rhombohedral sodium silver tantalum oxide NaAgTa2O6 (space group R3, no. 146) (gap: HSE06, wavelength: 1310, thickness: 500) was studied in r2SCAN with independent particles and HSE06's gap, at 1310 nm, where its refractive index at 1310 nm, if that lies below the direct gap equals 2.18 and its birefringence at 1310 nm, if that lies below the direct gap equals 0.012.